Pt5AgSi in P4/mmm, No. 123; PBEsol with spin–orbit coupling; ρ (I ∥ a) at room temperature 14 micro-ohm cm; ρc(300 K) 24 micro-ohm cm
Hf6RhSb2 in P-62m, No. 189; PBEsol with spin–orbit coupling; ρ (I ∥ a) at room temperature 130 micro-ohm cm; ρc(300 K) 20 micro-ohm cm
YFeCo3B in P6/mmm; DFT (PBEsol); ρ (I ∥ a) at room temperature 130 micro-ohm cm; ρc(300 K) 190 micro-ohm cm
ErNiGa4 in Cmcm, No. 63; r2SCAN meta-GGA; ρ (I ∥ a) at room temperature 15 micro-ohm cm; b-axis resistivity at room temperature 36 micro-ohm cm; ρc(300 K) 21 micro-ohm cm
Cu2PSe4 in I-42m, No. 121; r2SCAN meta-GGA; ρ (I ∥ a) at room temperature 110 micro-ohm cm; ρc(300 K) 120 micro-ohm cm
Hf2GaN in P63/mmc, No. 194; PBEsol with spin–orbit coupling; ρ (I ∥ a) at room temperature 22 micro-ohm cm; ρc(300 K) 33 micro-ohm cm
WNiP2 in P63/mmc, No. 194; PBEsol with spin–orbit coupling; ρ (I ∥ a) at room temperature 24 micro-ohm cm; ρc(300 K) 23 micro-ohm cm
HoRhGe2 in Immm; r2SCAN meta-GGA; ρ (I ∥ a) at room temperature 17 micro-ohm cm; b-axis resistivity at room temperature 100 micro-ohm cm; ρc(300 K) 75 micro-ohm cm